Calculated properties

NbRuMo4 [Cmmm] was studied in PBEsol, where its volume of the unit cell (12 atoms) equals 184.2 Å³. Within r2SCAN+rVV10, RbNb3O2N4 [Immm] is found to have a volume of the unit cell (40 atoms) of 606.8 Å³. Within PBE+U, La4NiO7 [C2/m] is found to have a volume of the unit cell of 371.5 Å³, a number of formula units Z of 2 and a volume per atom of 15.48 Å³. LuGe [Cmcm] was studied in optB88-vdW, where its volume of the unit cell (8 atoms) equals 172.6 Å³ and its volume per atom equals 21.58 Å³. InGa3PAs3 [P3m1] was studied in r2SCAN, where its volume of the unit cell equals 187.9 Å³ and its number of formula units Z equals 1. Mg3SSeTe [P3m1] was studied in LDA, where its volume of the unit cell equals 161.1 Å³ and its number of atoms in the cell equals 6. Within r2SCAN, GdCu2Si2 [I4/mmm] is found to have a volume of the unit cell (10 atoms) of 157.7 Å³. Within r2SCAN+SOC, ZrNbVN3 [Cm] is found to have a volume of the unit cell of 127.6 Å³ and a number of formula units Z of 2.